r2SCAN predicts that tetragonal YGdS₂F₂ (P4mm) has a net magnetic moment μ of 0.00 Bohr magnetons per atom.
HSE06 gives LaNi2S4 (I41/a) (spins alternating (001) planes) a net magnetic moment μ of 0.14 Bohr magnetons per atom.
r2SCAN gives monoclinic HgKSbS₃ (C2/c) a net magnetic moment μ of 0.00 Bohr magnetons per atom.
r2SCAN predicts that LiNi (R-3m) (on the lattice of MgNi) has a net magnetic moment μ of 0.26 Bohr magnetons per atom.
r2SCAN+rVV10 predicts that orthorhombic CdBaK₂P₂ (Pmc2₁) has a net magnetic moment μ of 0.00 Bohr magnetons per atom.
r2SCAN+rVV10 predicts that orthorhombic Zn₄Pt₄Th₃ (Immm) has a net magnetic moment μ of 0.00 Bohr magnetons per atom.
r2SCAN gives orthorhombic InLa₃S₆ (P2₁2₁2) a net magnetic moment μ of 0.00 Bohr magnetons per atom.
r2SCANh predicts that triclinic MgSO₃·5H₂O (P1) has a net magnetic moment μ of 0.00 Bohr magnetons per atom.